TaW2C3 (#187) was studied in PBEsol, where its elastic constant C33 equals 911.1 GPa, its elastic constant C44 equals 232.2 GPa, its Drude plasma energy (mean over directions) equals 4.063 eV, its Drude plasma energy (in the basal plane) equals 4.738 eV, its Drude plasma energy (along c) equals 2.155 eV and its resistivity times mean free path, ρλ (mean over directions) equals 13.82 10⁻¹⁶ Ω m².
Ag2BaSi2 (#139) (no spin) was studied in r2SCAN, where its volume equals 21.8 Å³/atom.
MoPt (Pmma) was studied in PBEsol, where its density of states within about 0.2 eV of the Fermi level equals 0.715 states/eV per atom, its mean Fermi velocity equals 3.797 10⁵ m/s, its Drude plasma energy (mean over directions) equals 5.151 eV and its resistivity times mean free path, ρλ (mean over directions) equals 8.900 10⁻¹⁶ Ω m².
CsPdSn4 (I4/mcm) was studied in r2SCAN, where its density equals 5.95 g/cm³, its energy above competing phases equals 73 meV/atom, its cohesive energy equals 3.24 eV/atom and its states at Fermi level equals 0.59 per eV per atom.
Within PBEsol, Mo3Ta (#123) is found to have a resistivity from phonons at 300 K (in the basal plane) of 4.372 μΩ cm, a resistivity from phonons at 300 K (along c) of 4.394 μΩ cm, an electron-phonon coupling constant λ of 0.259 and an electrons' mean free path at 300 K of 18.60 nm.
Within r2SCAN, LuSbO4 (#15) is found to have a net magnetic moment of 0.00 μB/atom.
MnReK2H6 (#225) was studied in r2SCAN, where its calculated least direct gap equals 0.23 eV.
The (11-20) surface of MnZnTe2 (R3m) (4.3 Å film) was studied in PBEsol (remark: not the ground state), where its surface energy equals 0.32 J/m2.
Within LDA, frankdicksonite (barium fluoride) is found to have a lowest optical phonon at the zone centre (negative if imaginary) of 202.4 cm⁻¹.
Within r²SCAN with independent particles and r²SCAN's gap, where absorption reaches 1 per μm, LiNa2As (#194) is found to have a photon energy at which absorption reaches 1 per μm of 1.13 eV.
MoPtSi (Pnma) was studied in r2SCAN, where its formation energy equals -0.50 eV/atom.
Within r²SCAN linear response, Fe4Ac3LaO12 (#137) is found to have a magnon bandwidth by linear response of 108 meV, a Curie-Weiss temperature by linear response of -860 K and a magnon speed by linear response of 39.5 km/s.
InLaTe2 (#166) was studied in r²SCAN+rVV10, where its density equals 5.79 g/cm³ and its cohesive energy equals 4.19 eV/atom.
Within PBEsol, Ga4P3As (R3m) is found to have a volume of 20.7 Å³/atom.
potassium tin tribromide (KSnBr3) (#161) was studied in r²SCAN+rVV10, where its volume equals 36.3 Å³/atom.
Within PBEsol, CrFeNiCu (P4mm) is found to have a net magnetic moment of 0.63 μB/atom.
Within PET-OMAD-S (machine-learned potential), LiBSiO4 (#82) (-0.8% biaxial strain in the (001) plane) is found to have an energy relative to the unstrained cell of 0.529 meV/atom and a mean in-plane stress, positive in tension of -1.132 GPa.
MgKBr3 (#176) (temperature: 300) was studied in PET-OMAD, anharmonic (SCPH), at 300 K (on a structure that the potential relaxed and DFT didn't), where its volume at 300 K by SCPH in a learned potential equals 31.40 Å³ per atom.
RuNbN (#129) was studied in PET-OMat-S (machine-learned potential), where its volume equals 12.3 Å³/atom.
Within PBE0@PBE, ZnCd2Te3 (#36) (+2% biaxial strain in the (010) plane, other dimensions held) is found to have a calculated smallest direct gap of 2.081 eV.
Within GW (G₀W₀@PBEsol), GaB2N2P (#119) (+3.6% biaxial strain in the (001) plane) is found to have a calculated band gap of 1.81 eV.
Within PBE+D3(BJ), a 2D sheet of 4H-cadmium iodide (#186) (2 layers) is found to have a cleavage energy of 0.22 J/m2.
Within r2SCAN, Ga7Cu2Mn11 (#123) is found to have a density of 7.16 g/cm³, an energy above competing phases of 35 meV/atom, a cohesive energy of 3.33 eV/atom and a states at Fermi level of 0.56 per eV per atom.
UNiBa2O6 (#225) was studied in r²SCAN+U, where its density equals 7.61 g/cm³.
Within PBE, Li2PdPt (P-6m2) (wavelength: 633, thickness: 10) is found to have a chroma C* of 4, a share of sunlight that a flat surface absorbs of 37 %, a transmittance of daylight through a film 10 nm thick of 48 %, a width of the hyperbolic range of photon energy of 1.19 eV and a contrast of the reflectance between polarisations at 633 nm of 41 points.
WCaN2 (#194) was studied in r2SCAN, where its formation energy equals -1.08 eV/atom.
Within PBE+D3(BJ), a 2D sheet of edgarbaileyite (Hg6Si2O7) (2 layers) is found to have a cleavage energy of 0.97 J/m2.
Within GW (G₀W₀@PBE), C (Fd-3m) is found to have a calculated smallest direct gap of 7.371 eV. When C (Fd-3m) is measured, the smallest direct gap is 7.3 eV (diamond).
RhNaSeS (#156) was studied in r2SCAN, where its density equals 5.15 g/cm³ and its cohesive energy equals 3.89 eV/atom.
Within r2SCAN, Ge2SiO6 (P-31m) is found to have a density of 5.81 g/cm³, an energy above competing phases of 248 meV/atom and a cohesive energy of 5.25 eV/atom.
K4H3I (#221) was studied in AM05, where its mean electron effective mass equals 0.53 m_e.
Within r2SCAN, tetragonal LiMnO2 (I41/amd) is found to have a density of 4.25 g/cm³ and a cohesive energy of 4.81 eV/atom. Experiment gives LiMnO2 (orthorhombic, Pmmn) a density of 4.2 g/cm³.